First-principles data

* CaMg15O16 [Pmmm, #47]: HSE06 (on a learned potential's structures, which DFT didn't relax again where its forces were small, with any size correction from that potential's own relaxations, and in HSE06's lattice) hydrogen interstitial migration energy along the most favorable pathway (HSE06) 0.28 eV